First-principles data

Compound	Space group	Method	Calculated bandgap [eV]
RhNiAg2Al4	Imm2	HSE06	0.00
HIrS2	R3m	HSE06	2.53